## BiIn2Te3 in P-3m1
r2SCAN+rVV10 results
unit cell volume: 188.6 Å³
number of atoms in the cell: 6

## Ba7Ru8O32 in P1
DFT (r2SCAN) results
unit cell volume (Z = 1): 826.7 Å³
volume per atom: 17.59 Å³

## ScRuZn2 in I4/mmm
DFT (r2SCAN) results
unit cell volume: 119.6 Å³
number of formula units Z: 2

## BiIn2GaO6 in R3
SevenNet-0 (machine-learned potential) results
unit cell volume (hexagonal axes): 399.1 Å³
number of atoms in the cell: 30

## ZrCl4 in P2/c
RPBE results
remark: it relaxed far from the starting structure
unit cell volume (10 atoms): 413.3 Å³

## HfNbN2 in Pmma
DFT (r2SCAN) results
unit cell volume: 89.06 Å³
number of formula units Z: 2

## WSe3 in Pm-3m
DFT (PBE) results
unit cell volume (4 atoms): 121.1 Å³

## MnNi4Al3 in R-3m
DFT (r2SCAN) results
unit cell volume (hexagonal axes): 283.9 Å³
number of formula units Z: 3

## CoSnSb2 in R3m
DFT (LDA) results
unit cell volume (hexagonal axes): 324.4 Å³
number of atoms in the cell: 12

## PbTa2O6 in P4/mmm
MACE-MPA-0 (machine-learned potential) results
unit cell volume (Z = 1): 128.7 Å³

## AlB2-type ScB2 in P6/mmm
revTPSS results
unit cell volume: 29.67 Å³
number of atoms in the cell: 3

## half-Heusler LiInGe
optB88-vdW results
unit cell volume (12 atoms): 269.7 Å³